First-principles data

r2SCAN+rVV10 run on Sb3AsTe6 [Pmc21] finished: calculated band gap = 0.42 eV